- Fe1 Mn3 Ni9 Pd2 (No. 44): PET-OMat-S (machine-learned potential) conventional cell volume (Z = 2) 359.9 Å³